Simulation summary

Pt3Ni [I4/mmm] was studied in MEAM (force field), where its unit cell volume equals 112.9 Å³ and its number of formula units Z equals 2.
PdAg [P-6m2] was studied in OFR2, where its unit cell volume (Z = 1) equals 31.19 Å³.
Within SCAN+rVV10, Mg2AsP3 [C2] is found to have a unit cell volume (12 atoms) of 261.5 Å³.
LiNa2CuS2 [P-6m2] was studied in DFT-PBEsol, where its unit cell volume (6 atoms) equals 104.3 Å³.
BaZrFe4P4 [C2/m] was studied in DFT-PBE, where its unit cell volume (Z = 2) equals 298.3 Å³.
IrAlO4 [I41md] was studied in rev-vdW-DF2, where its unit cell volume equals 238.1 Å³, its number of atoms in the cell equals 24 and its volume per atom equals 9.923 Å³.
Within DFT-PBEsol, CaLaGdCu6 [P63/mmc] is found to have a unit cell volume (18 atoms) of 337.7 Å³.
Within DFT (LDA), Ti2Rh [I4/mmm] is found to have a unit cell volume (Z = 2) of 86.66 Å³.
Within DFT-HSE06, Na2ZnSnS4 [I-42m] is found to have a unit cell volume of 400.3 Å³ and a number of atoms in the cell of 16.
Eu2GeO4(CO3) [P-1] was studied in DFT-r2SCAN, where its unit cell volume (22 atoms) equals 276.1 Å³.
CaMgRh2O2 [Fmmm] was studied in HISS, where its unit cell volume equals 686.3 Å³ and its number of atoms in the cell equals 48.
Within rVV10, MgTe [C2/m] is found to have a unit cell volume (8 atoms) of 267.3 Å³.